DFT results

Formula, Space group, System, Theory, Average volume per atom [Å3/atom]
Nb8Al, I4/mmm, -, r2SCAN+SOC, 17.8
Mg14MnBi, "P-6m2, #187", -, r2SCAN, 22.4
Sc2FeGe4Sn2, "I4/mmm, #139", -, HSE06, 19.2
KBeInI4, "P21/m, #11", -, r2SCAN+rVV10, 36.8
HgPuBr6, "C2/m, #12", -, r2SCAN+rVV10, 32.5
NaLiLaYTe4, P2/m, -, PBEsol, 30.4
magnesium selenite, "P21/m, #11", -, r2SCAN+rVV10, 11.5
ordered Cd0.5Zn0.5Te, "Pmm2, #25", ε_biax = +2% in the (001) plane, r2SCAN, 32.3